DFT results

With r2SCAN meta-GGA, we obtain for Cu3RbS3 (space group Pm-3n, #223) a unit cell volume of 270.5 Å³ and a number of atoms in the cell of 14.